MS0 predicts that TaNbC2 (P-6m2) (at 20 GPa) has an electronic density of states near the Fermi level (within about 0.2 eV) of 0.363 states/eV per atom and an average v_F of 4.812 10⁵ m/s. r2SCAN predicts that NiPt3 (#194) has a N(E_F) with SOC of 1.15 per eV per atom and a cohesive energy E_c including the spin-orbit interaction of 5.01 eV atom⁻¹. r2SCAN gives YPt2CuGa (#119) a ρλ figure of merit along the worst transport axis of 14.7 ×10⁻¹⁶ Ω m². PBEsol gives Ti3WPd2 (#65) (at p = 3 GPa) a lowest zone-centre optic mode frequency (negative when imaginary) of 103.9 cm^-1. DD-RSH-CAM predicts that a S vacancy (V_S) in ordered Mg0.5Hg0.25Cd0.25S (#121) (remark: further charges may be stable) has a (2+/0) CTL above the VBM of 1.89 eV and a (2+/0) CTL below the CBM of 1.39 eV. r2SCAN gives hexagonal MnPtGa (#194) a u_rms of Mn along c at 298 K of 0.076 Å, a √⟨u_⊥c²⟩ of Mn at 298 K of 0.092 Å, a u_rms of Pt along c at 298 K of 0.094 Å, a √⟨u_⊥c²⟩ of Pt at 298 K of 0.078 Å, a u_rms of Ga along c at 298 K of 0.119 Å and a √⟨u_⊥c²⟩ of Ga at 298 K of 0.078 Å. r2SCAN predicts that LuPa2O6 (#71) has a perceptual lightness L* of 42, an a* of -1, a CIELAB yellow-blue coordinate b* of -4 and a CIELAB chroma C* of 4. r2SCAN gives Hf3NiPd2GaAl2 (#38) a K_0 of 157 GPa. r2SCAN predicts that a (001)-oriented surface of Zr4GaN2 (#63) (top layer ZrGa, then Zr) has a WF of 3.9 eV. r2SCAN predicts that MoGa5 (#167) has a reflectance trough wavelength of 580 nm and a reflectivity at the dip of 52 %. r2SCAN predicts that LiZn5Ti12O30 (Cm) (remark: the magnetic order is undecided) has a net magnetization of 0.0 μ_B/atom. r2SCAN predicts that K3TlAc2O6 (#12) has a main component V_zz of the EFG tensor at Tl of 6.12 ×10²¹ V/m², a η_Q(Tl) of 0.06, a main component V_zz of the EFG tensor at Ac of 37.7 ×10²¹ V/m² and a η_Q(Ac) of 0.05. r2SCAN gives Hf3Rh5 (Cmmm) a density of electronic states at ε_F of 0.42 per eV per atom. r2SCAN gives Pd7SnAs2 (I4/mmm) a ħω_p (intraband, unscreened) of 4.21 eV, a smallest principal Drude plasma energy ħω_p of 3.65 eV, a plasmonic quality factor −ε_1/ε_2 at 633 nm of 0.45, a fraction of incident sunlight absorbed by an opaque specimen of 38 %, a daylight transmission at 10 nm thickness of 30 % and a spectral extent of optical hyperbolicity of 0.00 eV. r2SCAN+rVV10 predicts that Rb3K2InBr6 (#12) has a ratio of bulk modulus to shear modulus of 2.30, a longitudinal sound velocity v_L of 2.82 km s⁻¹, a S-wave velocity V_S of 1.48 km s⁻¹, an average speed of sound of 1.66 km s⁻¹, a T_D of 147 K and a minimum lattice contribution to the thermal conductivity of 0.29 W/(m·K). PBEsol gives Na2La4Ta2S11O (#1) a static k value of 28.